[r²SCAN] CsLiTlBi (11-20) (space group R3m), 9.8-Å-thick slab: surface electron affinity χ = 2.53 eV
[r²SCAN] LaYMo2Si2C (space group Cm): number of electrons in occupied 3p states per Si atom = 2.9, DOS-weighted average of E − EF over occupied Si 3p states = -2.90 eV, number of electrons in occupied 2p states per C atom = 3.2, DOS-weighted average of E − EF over occupied C 2p states = -3.22 eV
[r²SCAN] Y2RhIrGa4 (space group Amm2): spectral extent of optical hyperbolicity = 0.00 eV, absorptive part ε2 of the interband dielectric function averaged from 800 to 2500 nm = 27
[PBEsol] ordered Cd0.6Zn0.4S (100) (space group C2), 4.5-Å-thick slab: valence band maximum below the vacuum level = 6.14 eV